Q: What does EAM (force field) give for Cu3Pt2Co3 (space group P-4m2, no. 115)?
A: The unit cell volume is 94.69 Å³, the number of formula units Z is 1 and the volume per atom is 11.84 Å³.

Task: estimate the BEEF-vdW result for orthorhombic ruthenium sesquisilicide.
Answer: unit cell volume (40 atoms) 558.4 Å³

Task: estimate the AM05 result for TiSnPb2O6 (space group Amm2, no. 38) (remark: doubtful).
Answer: unit-cell volume (Z = 2) 263.0 Å³

Q: What does SOGGA give for lithium thiogallate (LiGaS2) (space group P-4m2, no. 115)?
A: The unit cell volume (Z = 1) is 77.06 Å³.

Task: estimate the PET-OMat-S (machine-learned potential) result for HfSb (space group P2_13, no. 198).
Answer: cell volume V (8 atoms) 178.4 Å³ and volume per atom 22.30 Å³

Q: What does r²SCAN give for SnZnCu2SeS3 (space group Cm, no. 8)?
A: The volume of the conventional unit cell is 329.1 Å³ and the number of formula units Z is 2.

Q: What does r²SCAN give for PbGe3STe2Se (space group Cm)?
A: The conventional cell volume is 430.6 Å³ and the number of formula units Z is 2.

Task: estimate the TM result for Pb7Nb10 (space group P-31m, no. 162).
Answer: unit cell volume 351.5 Å³, number of atoms in the cell 17 and volume per atom 20.68 Å³